Computed values

compound  method  remark  interfacial work of separation [J m⁻²]
film of tetragonal TiAl3(001) on cubic CdSe(100)  r2SCAN+rVV10  this method failed a lab check: work of separation  1.79
film of cubic VTc(100) on tetragonal SnO2(110)  r2SCAN+rVV10  this method failed a lab check: work of separation  3.60